r2SCAN gives Cr5Sc12C15 in No. 189 an average Bader volume of Sc of 10.4 Å^3, an average Bader volume of Cr of 14.3 Å^3 and an average Bader volume of C of 14.4 Å^3.

r2SCAN gives Y2InB2 in Cmmm an average Bader volume of Y of 16.1 Å^3, an average Bader volume of In of 33.2 Å^3 and an average Bader volume of B of 13.2 Å^3.